Calculated properties

According to LAK, Ir2Cu2Pd in C2/m (remark: doubtful: it includes the strain energy of another functional's geometry) has an E_mix (ref. Ir₂Pd₃ and Ir₂Cu₃, both R3̄m) of -44.57 meV/atom.